Computed values

1. KTlTeSe4 (Cm), +1.6% biaxial strain in the (001) plane: DFT-PBEsol cell volume per atom 29.1 Å3/atom